the study of a defect (r²SCAN+rVV10, along one configuration coordinate) predicts that a silicon-for-phosphorus substitution (SiP) in In4GaAl3P8 (P1) has a room-temperature width of the acceptor's emission band of 0.21 eV and a defect's Huang-Rhys factor of 3.7.